| formula | symmetry | case | method | remark | result |
|---|---|---|---|---|---|
| HfFe₅ | No. 216 | - | LDA | - | elastic tensor component C44 106.5 GPa; largest on-site spin moment 2.686 μB; spin-orbit-induced magnetic anisotropy energy (positive for an easy axis) 0.000 meV/atom; volumetric magnetocrystalline anisotropy Kmc (positive for easy axis, negative for easy plane) 0.000 MJ/m³; orbital moment of the most magnetic element 0.068 μB; Poisson's ratio from the Hill-averaged bulk and shear moduli 0.304 |
| Y₂ScSnC | No. 123 | - | r2SCAN | - | unscreened free-carrier plasma energy ħω_p 3.00 eV; lowest plasmon energy ħω_pl 14.20 eV; interband threshold energy Eib 0.57 eV; solar absorptance of an opaque sample 55 %; fraction of daylight transmitted by a 10-nm-thick film 29 %; spectral width of the hyperbolic regime 0.00 eV |
| Tm₄O₄(BO₃)Cl | No. 14 | Cl on the O site, 4e site (0.18, 0.12, 0.28) | DD-RSH-CAM | 4f levels left out | transition level ε(+1/0) measured from the VBM 6.71 eV; transition level ε(+1/0) measured down from the CBM 1.37 eV; transition level ε(0/-1) measured from the VBM 6.85 eV; transition level ε(0/-1) measured down from the CBM 1.23 eV |
| cubic ZIS | - | absolute temperature 600 K | r2SCAN | - | median heat-carrier MFP 61 nm; median heat-carrier speed 2.8 km/s; median relaxation time τ of the heat carriers 23 ps |
| YH₂Br | No. 164 | - | r²SCAN+rVV10 | - | specific isochoric heat capacity cv at T = 298 K 0.346 J/g·K |
| ruthenium aluminide (110) on a Zr-terminated strontium zirconate (101) substrate | - | - | r²SCAN+rVV10 | - | interfacial separation 2.20 Å |
| Nb4W3Mo4 | C2/m | - | r2SCAN | - | volume 16.4 Å^3/atom |
| SrCuSbF | No. 129 | - | PET-MAD-S 1.6 (machine-learned potential) | - | volume 20.6 Å^3/atom |
| cesium silver bismuth chloride double perovskite | No. 225 | - | r²SCAN+rVV10 | - | 6p-projected electron count per Bi site in the occupied bands 1.9; 3p-projected electron count per Cl site in the occupied bands 5.6; centre of gravity of the occupied Cl 3p states with respect to the top of the valence band -2.92 eV |
| La₅Au₂ | No. 15 | (111̄) slab | r2SCAN | - | surface energy σ 0.85 J/m2 |
| Pd3Au3Zn2 | P-62m | - | r2SCAN | - | ε2^inter(0.5 eV) 64; ε2^inter(0.75 eV) 33; ε2^inter(1 eV) 17; ε2^inter(1.25 eV) 15; ε2^inter(1.5 eV) 16; ε2^inter(2 eV) 16 |
| Pt₅Se₄(001) (P2₁/c) on antimony selenide (100) (Pnma) | - | - | r²SCAN+rVV10 | this method failed a lab check: work of separation | ideal work of separation (W_sep) 0.52 J/m2 |